Computed values

## alpha-Bi₂SeO₅
PBEsol results
remark: doubtful: it includes the strain energy of another functional's geometry
heat of formation: -0.97 eV/atom
experiment: formation enthalpy -884.5 kJ/mol (298.15 K, determinations scatter widely, none recommended, decomposition vapour pressure)

## Fe₁₂PtPd₃ [Im3̄m], neutral platinum antisite on the palladium site, 32-atom cell, from the pure elements
MS-B86bl results
remark: doubtful: it includes the strain energy of another functional's geometry
defect formation energy: -0.59 eV

## C₂₂H₃₄MnN₆O₁₂ [P1̄]
r2SCAN+rVV10 results
VBM offset between the two spin channels: 1.72 eV
fully spin-polarised energy range at the bottom of the conduction band: 0.02 eV

## FrSn₅Cl₁₁ [C2/m]
r2SCAN+rVV10 results
principal EFG component Vzz at the Fr site: -16.0 ×10²¹ V/m²
Fr quadrupolar asymmetry parameter ηQ: 0.81

## Sr2YbReO6 [Fm-3m], (311) surface, ending in Yb over O and, on the other side, ending in O over SrO2
r2SCAN results
mean E_surf: 1.30 J/m²
average tensile surface stress (τ11 + τ22)/2: 0.5 N/m

## As₁₆Ge₁₄Se₇₀ glass
r2SCAN with HSE06's shift results
remark: a learned potential made the glass; this method failed a lab check: Tauc gap, between like materials
calculated optical band gap Eg from the Tauc plot: 1.683 eV

## Zr4NiPdGe2Si2 [Cm]
PBEsol results
electronic density of states near the Fermi level (within about 0.2 eV): 0.495 states/eV per atom

## PbIn₂Se₂Te₂ [I4̄m2]
PBEsol results
heat of formation: -0.22 eV/atom